Task: estimate the HSE03+SOC result for ZnCu₇ (space group Fm3̄m).
Answer: theoretical band gap 0.00 eV

Q: What does r²SCAN give for V₆GaSn (space group Pm3̄)?
A: The absorption of a small sphere in water (400 to 700 nm) is 11 μm²/μm³ and the absorption of a small sphere in water (700 to 1350 nm) is 4.1 μm²/μm³.

Task: estimate the r2SCAN+SOC result for SrTa₂N₄ (space group Cmcm) (remark: The undoped crystal's own electrons and holes change the coefficient by 10 μV/K or more up to 10¹⁸ per cm³ at 600 K and up to 10¹⁹ at 900 K, and the second set's often at heavier doping and lower temperature too. Those values, of which some even have their sign reversed, hang on the gap, and on giving electrons and holes the same relaxation time. r2SCAN usually makes a gap too narrow. HSE06 gives these bands a gap of 1.15 eV).
Answer: undoped conductivity over relaxation time (c, 300 K) 1e-05 ×10¹⁸ per Ω m s, undoped conductivity over relaxation time (c, 600 K) 0.014 ×10¹⁸ per Ω m s and undoped conductivity over relaxation time (c, 900 K) 0.18 ×10¹⁸ per Ω m s

Task: estimate the r²SCAN result for cubic spinel zinc germanate (space group Fd3̄m).
Answer: energy above hull 44 meV/atom, cohesive energy 4.31 eV/atom and density 6.15 g/cm³
Experiment gives Zn2GeO4 (R-3) a density of 4.823 g/cm³.

Task: estimate the r2SCAN+rVV10 with HSE06 band edges result for the Y₂MoO₆(100)/Si₃Ge(110) [diamond structure (100)] interface.
Answer: valence offset (film less substrate) -2.63 eV and conduction offset (film less substrate) -0.13 eV

Q: What does r²SCAN give for Sr₃FeN₃ (space group Cmcm) (remark: without LO-TO splitting)?
A: The top optical phonon is 663 cm⁻¹.

Q: What does revPBE+D3 give for orthorhombic cesium lead bromide?
A: The lattice constant a is 8.368 Å, the lattice constant b is 11.860 Å and the lattice constant c is 8.218 Å.
In experiments on it, a = 5.874 Å (perovskite, on the paper's own axes).

Task: estimate the HSE06 result for nitrogen-site oxygen in C₁₈H₁₈Br₂N₂ (space group P2₁/c).
Answer: transition level above valence band (+1/0) 1.59 eV and transition level below conduction band (+1/0) 2.56 eV

Task: estimate the PBEsol result for CrPd₃ (space group I4/mmm) (biaxially strained by -1.6% in the (001) plane).
Answer: energy relative to the unstrained cell 4.930 meV/atom and mean in-plane stress, positive in tension -3.779 GPa

Q: What does HSE06 give for MgScTiCSn (space group Pmmm)?
A: The density of states within about 0.4 eV of the Fermi level is 0.416 states/eV per atom and the energy of mixing from MgSc2CSn and MgTi2CSn in the P4/mmm structure is 31.91 meV/atom.

Q: What does HSE06 give for a gallium–vacancy defect pair (Ga_Si–V_Si) in silicon (Si)?
A: The binding energy (positive if they attract) (Ga_Si(-1) + v_Si(+2) → Ga_Si–v_Si(+1)) is 1.61 eV, the binding energy (positive if they attract) (Ga_Si(-1) + v_Si(+1) → Ga_Si–v_Si(0)) is 1.45 eV and the binding energy (positive if they attract) (Ga_Si(-1) + v_Si(0) → Ga_Si–v_Si(-1)) is 0.96 eV.

Task: estimate the r²SCAN result for CaRh6P4 (space group P-6m2).
Answer: interband ε2 (3 eV) 15 and interband ε2 (5 eV) 8.7